Calculated properties

- La$_3$NiAl$_3$Ge$_2$ (P$\bar{6}$2m): PBEsol+DMFT Sommerfeld constant 10.467 mJ/(mol K²)
- MgSc3Ru2 (P4/mmm): PBEsol+DMFT Sommerfeld constant 9.858 mJ/(mol K²)
- ZrNb$_3$Si$_2$ (Fmm2), -1% (010) biaxial strain: PBEsol+DMFT Sommerfeld constant 10.386 mJ/(mol K²)
- Co$_2$Ge (P4/nmm): PBEsol+DMFT Sommerfeld constant 26.556 mJ/(mol K²)
- Ruddlesden–Popper Sr$_3$V$_2$O$_7$, pressure: 4.5 GPa: PBEsol+DMFT Sommerfeld constant 16.57 mJ/(mol K²)
- Co2B (I4/mcm), (100) surface, 9.8 Å film: PBEsol+DMFT Sommerfeld constant 38.79 mJ/(mol K²)
- Mo$_2$W$_7$ (P$\bar{3}$m1): PBEsol+DMFT Sommerfeld constant 10.512 mJ/(mol K²)
- CoB (Pnma): PBEsol+DMFT Sommerfeld constant 0.482 mJ/(mol K²); vs experiment: Sommerfeld coefficient = 0.66 mJ/(mol K²)
- CoPt$_2$Ni$_4$ (P$\bar{1}$): PBEsol+DMFT Sommerfeld constant 105.98 mJ/(mol K²)
- Ca$_2$PtNiGe$_2$ (P$\bar{4}$m2): PBEsol+DMFT Sommerfeld constant 11.316 mJ/(mol K²)
- TiNiPtAl (F-43m): PBEsol+DMFT Sommerfeld constant 9.876 mJ/(mol K²)
- ScMo$_5$ (P4/mmm): PBEsol+DMFT Sommerfeld constant 11.880 mJ/(mol K²)
- orthorhombic PdSi, pressure: 4.5 GPa: PBEsol+DMFT Sommerfeld constant 1.108 mJ/(mol K²)
- Ta$_5$V (Cmmm), +0.75% (010) biaxial strain: PBEsol+DMFT Sommerfeld constant 23.886 mJ/(mol K²)
- TiFe2Al (P4/mmm), -0.75% biaxial strain in the (100) plane: PBEsol+DMFT Sommerfeld constant 15.924 mJ/(mol K²)
- LuHf$_2$Ir$_3$Co$_3$In$_3$ (Imm2): PBEsol+DMFT (remark: not the ground state) Sommerfeld constant 76.67 mJ/(mol K²)
- Ti$_5$S$_4$ (I4/m): PBEsol+DMFT Sommerfeld constant 20.781 mJ/(mol K²)
- YCuO3 (R-3c): PBEsol+DMFT Sommerfeld constant 4.230 mJ/(mol K²)
- CrFeH (Pmma): PBEsol+DMFT Sommerfeld constant 8.097 mJ/(mol K²)
- V$_5$Fe$_3$ (Cmmm): PBEsol+DMFT (remark: doubtful: the result may owe much to the strain of another method's geometry) Sommerfeld constant 31.328 mJ/(mol K²)
- C11b Cr2Al (I4/mmm), +1% uniaxial strain along [001]: PBEsol+DMFT Sommerfeld constant 9.888 mJ/(mol K²)